First-principles data

r2SCAN meta-GGA gives SrBe3O4 [P6322] a cell volume of 162.9 Å³ and a number of atoms in the cell of 16.
r2SCAN meta-GGA gives MnN [I4/mmm] a unit-cell volume (Z = 2) of 36.70 Å³.
PET-OMAD-S (machine-learned potential) gives Nb2ZrB6 [R-3m] a cell volume (hexagonal axes) of 253.4 Å³, a number of formula units Z of 3 and a volume per atom of 9.386 Å³.
rMS-RPBEl predicts that ZnCr6Si [P4/mmm] (remark: doubtful) has a unit cell volume (Z = 1) of 101.1 Å³ and a volume per atom of 12.63 Å³.
r2SCAN meta-GGA gives Co3Mn2Sb4 [P42/m] a cell volume (Z = 2) of 346.7 Å³ and a volume per atom of 19.26 Å³.
r2SCAN+rVV10 gives Rb2HfIBr5 [I4mm] a conventional cell volume (Z = 2) of 622.1 Å³.
GAM predicts that Al2Cu3Nb [P63/mmc] has a cell volume (12 atoms) of 169.7 Å³.
r2SCAN meta-GGA predicts that GaIn3P4 [Cm] has a volume of the unit cell (16 atoms) of 388.9 Å³.
GGA-PBEsol predicts that Ir5Sc4Y [P4/mmm] has a cell volume of 167.9 Å³, a number of formula units Z of 1 and a volume per atom of 16.79 Å³.
r2SCAN meta-GGA predicts that Ga3RuDy [Pm-3m] has a unit cell volume (Z = 3) of 258.9 Å³.
r2SCAN meta-GGA predicts that Al2Ti [Cmmm] has a volume of the conventional unit cell (12 atoms) of 188.6 Å³.
GGA-PBE gives PdGeF8 [Imm2] a unit cell volume of 255.8 Å³, a number of formula units Z of 2 and a volume per atom of 12.79 Å³.
GGA-PBEsol gives Ni2LuYSb2 [P-4m2] a cell volume V (Z = 1) of 120.6 Å³ and a volume per atom of 20.10 Å³.
r2SCAN+rVV10 predicts that CsLi2Cl3 [I4/mmm] has a unit cell volume (12 atoms) of 282.0 Å³ and a volume per atom of 23.50 Å³.
r2SCAN meta-GGA predicts that Na2Cd3(P2O7)2 [P-1] has a unit cell volume of 282.7 Å³ and a number of formula units Z of 1.
HSE06 hybrid DFT predicts that β-cristobalite silicon dioxide [I-42d] has a unit-cell volume (12 atoms) of 185.7 Å³.